First-principles data

Compound, Symmetry, System, Method, Result
SrMg₂As₂(0001) (P3̄m1)/ZnS(110) (F4̄3m) interface, -, -, r²SCAN+rVV10, work of separation 0.786 J/m²; shortest distance across 2.41 Å; interface dipole -1.53 eV
Na₆AgCl₈, #225, -, r2SCAN meta-GGA, site moments (Ag) 0.37 μB
Sr4Fe2WMoO12, P-1, -, r²SCAN+U, field gradient Vzz (Fe) -1.54 ×10²¹ V/m²; field gradient's asymmetry (Fe) 0.67; field gradient Vzz (W) 4.64 ×10²¹ V/m²; field gradient's asymmetry (W) 0.80; field gradient Vzz (Mo) -9.74 ×10²¹ V/m²; field gradient's asymmetry (Mo) 0.39
HgAs₂, #92, "temperature: 600, bands: hse06, carriers: electrons, doping: 19", strained cells' stresses (r²SCAN), "longitudinal modulus, as AMSET was given it 77 GPa"